Formula; Space group; Case; Method; Remark; Result
orthorhombic AlCa₂CrO₅; No. 46; -; DFT (r2SCAN); -; "Neel temperature 185 K; mean field temperature 395 K; Curie Weiss temperature -411 K; magnon bandwidth 70 meV; fastest magnon speed 30 km/s; slowest magnon speed 4.4 km/s"
V2O2F3; P-1; -; r2SCAN+U; -; theoretical band gap 0.63 eV
rhombohedral F₆InRu; No. 148; -; DFT (r2SCAN); -; "bulk over shear modulus 1.37; longitudinal sound speed 3.64 km/s; transverse sound speed 2.22 km/s; mean sound speed 2.45 km/s; Debye temperature 307 K; minimum lattice thermal conductivity 0.80 W/(m K)"
tetragonal CuO₈Zn₇; No. 123; -; WC; -; net magnetic moment 0.03 μB/atom
Bi₂TeO₆ (010) [Cmce] with a Ca (100) [Fm3̄m] overlayer; -; -; r2SCAN+rVV10; -; "shortest distance across 2.13 Å; interface dipole -3.58 eV"
triclinic Cl₈Ge₂InNa; No. 2; -; r2SCAN+rVV10; -; formation energy -1.29 eV/atom
orthorhombic Mg₄Pd₂Y₅; No. 55; -; DFT (r2SCAN); -; "mean Bader charge (Y) 1.23 e; mean Bader charge (Mg) -0.18 e; mean Bader charge (Pd) -2.72 e"
rhombohedral Ag₄Al₂Zn; No. 166; -; DFT (r2SCAN); -; "mean Bader basin volume (Ag) 21.6 Å³; mean Bader basin volume (Zn) 13.0 Å³; mean Bader basin volume (Al) 10.2 Å³"
rhombohedral CsCuF₆; No. 148; +1% biaxial strain in the (10-10) plane; DFT-PBEsol; -; volume 16.4 Å³/atom
amorphous Ge45Sb18Se37; -; -; r2SCAN+rVV10; a learned potential made the glass; "harmonic heat capacity (100 K) 0.210 J/(g K); harmonic heat capacity (150 K) 0.250 J/(g K); harmonic heat capacity (200 K) 0.268 J/(g K); harmonic heat capacity (250 K) 0.278 J/(g K); harmonic heat capacity (300 K) 0.284 J/(g K); harmonic heat capacity (400 K) 0.290 J/(g K)"
hexagonal MoSe₂Te₄W₂; No. 187; -; hybrid DFT (HSE06); -; "theoretical least direct gap 0.46 eV; theoretical band gap with spin-orbit coupling 0.11 eV; theoretical least direct gap with spin-orbit coupling 0.11 eV"
MoO₂ (1̄01) covered by Au (001); -; -; r2SCAN+rVV10; -; "work of separation 0.59 J/m²; work of adhesion (at most twice the metal's surface energy) 0.59 J/m²; contact angle 125 degrees; spacing 2.31 Å"
rhombohedral Al₃CuPt₃; No. 160; -; DFT-PBEsol; -; density of states within about 0.2 eV of the Fermi level 0.456 states/eV per atom
monoclinic Be₂GaN₄P; No. 3; no spin; DFT (r2SCAN); -; formation energy -0.85 eV/atom
Cs2KAl3F12; R-3m; -; hybrid DFT (HSE06); -; "electronic permittivity 2.00; refractive index 1.42; birefringence 0.001; reflectance below the gap 0.030; electronic polarisability 16.2 Å³ per formula unit"
LaY2Zn4Si4; Immm; -; DFT (r2SCAN); -; "wavelength (dip in reflectance) 500 nm; reflectance (dip in reflectance) 47 %"